Simulation summary

| compound | space group | theory | remark | result |
|---|---|---|---|---|
| tetragonal lead vanadium oxide (PbVO3) | #99 | GGA-PBEsol | - | cell volume V (5 atoms) 66.37 Å³ |
| C18H12Cl4 | P-1 | rVV10 | doubtful: the cell isn't fully relaxed | cell volume V 394.5 Å³; number of atoms in the cell 34 |
| TlSe-type InGaTe2 | - | r²SCAN | - | cell volume V 494.8 Å³; number of atoms in the cell 16 |
| hexagonal Si3C | #186 | OFR2 | - | cell volume V (8 atoms) 118.1 Å³; volume per atom 14.76 Å³ |
| MnReO4 | P-1 | r²SCAN | - | cell volume V (Z = 2) 128.4 Å³ |
| orthorhombic intermetallic PtPd3 | #65 | HSE | - | cell volume V (8 atoms) 119.2 Å³ |
| fcc Ag | - | GGA-PBE | - | cell volume V 70.99 Å³; number of atoms in the cell 4; volume per atom 17.75 Å³ |
| hexagonal intermetallic Mg3La3NiPd2 | #189 | MACE-MPA-0 (machine-learned potential) | - | cell volume V (Z = 1) 216.9 Å³ |
| cubic intermetallic MnCo2Pb | #225 | GGA-PBEsol | - | cell volume V (16 atoms) 216.7 Å³ |
| tetragonal lithium magnesium iodide (Li2MgI4) | #121 | r2SCAN+rVV10 | - | cell volume V (Z = 2) 497.1 Å³ |
| monoclinic B2NP | #8 | GGA-PBEsol | - | cell volume V (Z = 6) 206.1 Å³ |
| rhombohedral Ca4Si6BC | #146 | PET-MAD-S 1.6 (machine-learned potential) | - | cell volume V (hexagonal axes, 36 atoms) 647.2 Å³ |
| tetragonal lithium sodium molybdenum oxide (LiNaMoO4) | #82 | PET-MAD-S 1.6 (machine-learned potential) | - | cell volume V (Z = 2) 222.3 Å³; volume per atom 15.88 Å³ |
| rhombohedral tin silicide (SnSi9) | #160 | PET-OMAD-S (machine-learned potential) | - | cell volume V (hexagonal axes) 638.4 Å³; number of atoms in the cell 30; volume per atom 21.28 Å³ |
| NaYTiO4 | Pbcm | r²SCAN | - | cell volume V (28 atoms) 348.3 Å³ |
| orthorhombic zirconium iron germanide (Zr3Fe4Ge4) | #71 | r²SCAN | - | cell volume V (Z = 2) 345.2 Å³; volume per atom 15.69 Å³ |